Calculated properties

compound; space group; system; theory; remark; result
wurtzite GaN; P63mc; As on N's site next to interstitial N; r²SCAN; As_N–N_i(+3) has rearranged away from the named sites; binding energy (positive if they attract) (As_N(+1) + N_i(+2) → As_N–N_i(+3)) 1.22 eV
InGaZnO4; P2/m; Sn on In's site next to a vacancy of Ga, an ordered alloy; HSE06; "the host may rearrange around Sn_In–v_Ga(+1); the host may rearrange around v_Ga(0); v_Ga can rearrange into a lower defect"; binding energy (positive if they attract) (Sn_In(+1) + v_Ga(0) → Sn_In–v_Ga(+1)) -0.03 eV
monoclinic HfO2; P21/c; C on O's site next to Zr on Hf's site; r²SCAN; -; "binding energy (positive if they attract) (C_O(+4) + Zr_Hf(0) → C_O–Zr_Hf(+4)) 0.03 eV; binding energy (positive if they attract) (C_O(+3) + Zr_Hf(0) → C_O–Zr_Hf(+3)) 0.05 eV; binding energy (positive if they attract) (C_O(+1) + Zr_Hf(0) → C_O–Zr_Hf(+1)) 0.11 eV; binding energy (positive if they attract) (C_O(-2) + Zr_Hf(0) → C_O–Zr_Hf(-2)) 0.11 eV"
zinc-blende InP; -; nearest-neighbor N_{P}–V_{In} pair; HSE06; "N_P–v_In can rearrange into a lower defect; v_In can rearrange into a lower defect"; binding energy (positive if they attract) (Fermi level at the conduction band's bottom) 0.28 eV
alpha-quartz SiO2; -; nearest-neighbor C_{O}–C_{O} pair; HSE06; -; "binding energy (positive if they attract) (Fermi level at mid-gap) 4.72 eV; binding energy (positive if they attract) (between neutral defects) 4.72 eV"
wurtzite AlN; #186; nearest-neighbor Li_{Al}–Zn_{Al} pair; r²SCAN; -; "binding energy (positive if they attract) (Li_Al(+1) + Zn_Al(0) → Li_Al–Zn_Al(+1)) 0.19 eV; binding energy (positive if they attract) (Li_Al(0) + Zn_Al(0) → Li_Al–Zn_Al(0)) 0.28 eV; binding energy (positive if they attract) (Li_Al(0) + Zn_Al(-1) → Li_Al–Zn_Al(-1)) 0.31 eV; binding energy (positive if they attract) (Li_Al(-1) + Zn_Al(-1) → Li_Al–Zn_Al(-2)) -0.27 eV; binding energy (positive if they attract) (Li_Al(-2) + Zn_Al(-1) → Li_Al–Zn_Al(-3)) -1.17 eV"
cubic ZnTe; -; nearest-neighbor V_{Zn}–H_{i} pair; r²SCAN; v_Zn–H_i(-3) is lower with its parts further apart; binding energy (positive if they attract) (v_Zn(-2) + H_i(-1) → v_Zn–H_i(-3)) -0.62 eV
hexagonal BN; -; nearest-neighbor C_{B}–N_{B} pair; PBE0; -; "binding energy (positive if they attract) (C_B(+1) + N_B(+1) → C_B–N_B(+2)) -1.58 eV; binding energy (positive if they attract) (C_B(+1) + N_B(0) → C_B–N_B(+1)) -0.21 eV; binding energy (positive if they attract) (C_B(0) + N_B(0) → C_B–N_B(0)) 0.61 eV"
wurtzite ZnO; P63mc; F on O's site next to Mg on Zn's site; r²SCAN; -; binding energy (positive if they attract) (F_O(+1) + Mg_Zn(0) → F_O–Mg_Zn(+1)) 0.06 eV
A-La2O3; -; nearest-neighbor Zr_{La}–V_{La} pair; HSE06; "the host may rearrange around Zr_La–v_La(+1); the host may rearrange around v_La(0)"; binding energy (positive if they attract) (Zr_La(+1) + v_La(0) → Zr_La–v_La(+1)) 0.64 eV
sapphire (Al2O3); -; nearest-neighbor Ca_{Al}–V_{O} pair; HSE06; -; "binding energy (positive if they attract) (Ca_Al(0) + v_O(+2) → Ca_Al–v_O(+2)) 1.59 eV; binding energy (positive if they attract) (Ca_Al(-1) + v_O(+2) → Ca_Al–v_O(+1)) 2.19 eV; binding energy (positive if they attract) (Ca_Al(-1) + v_O(+1) → Ca_Al–v_O(0)) 1.64 eV; binding energy (positive if they attract) (Ca_Al(-1) + v_O(0) → Ca_Al–v_O(-1)) 0.74 eV"
diamond cubic Si; -; nearest-neighbor C_{Si}–N_{Si} pair; HSE06; -; "binding energy (positive if they attract) (Fermi level at the valence band's top) 0.09 eV; binding energy (positive if they attract) (Fermi level at mid-gap) 0.56 eV; binding energy (positive if they attract) (Fermi level at the conduction band's bottom) 0.91 eV; binding energy (positive if they attract) (between neutral defects) 0.56 eV"
4H-SiC; P63mc; Si on C's site next to interstitial H; r²SCAN; -; "binding energy (positive if they attract) (Si_C(0) + H_i(+1) → Si_C–H_i(+1)) 0.53 eV; binding energy (positive if they attract) (Si_C(0) + H_i(-1) → Si_C–H_i(-1)) 0.28 eV"
monoclinic Ga2O3; -; nearest-neighbor Li_{Ga}–Si_{Ga} pair; HSE06; -; "binding energy (positive if they attract) (Li_Ga(0) + Si_Ga(+1) → Li_Ga–Si_Ga(+1)) 0.46 eV; binding energy (positive if they attract) (Li_Ga(-1) + Si_Ga(+1) → Li_Ga–Si_Ga(0)) 0.69 eV; binding energy (positive if they attract) (Li_Ga(-2) + Si_Ga(+1) → Li_Ga–Si_Ga(-1)) 0.97 eV"
monoclinic ZrO2; -; nearest-neighbor Hf_{Zr}–F_{i} pair; r²SCAN; "Hf_Zr–F_i can rearrange into a lower defect; the host may rearrange around F_i(0); F_i can rearrange into a lower defect"; binding energy (positive if they attract) (Hf_Zr(0) + F_i(0) → Hf_Zr–F_i(0)) -0.06 eV
beta-Si3N4; -; nearest-neighbor P_{Si}–H_{i} pair; HSE06; -; "binding energy (positive if they attract) (P_Si(+1) + H_i(+1) → P_Si–H_i(+2)) -0.63 eV; binding energy (positive if they attract) (P_Si(+1) + H_i(-1) → P_Si–H_i(0)) 1.43 eV; binding energy (positive if they attract) (P_Si(-1) + H_i(-1) → P_Si–H_i(-2)) 0.83 eV"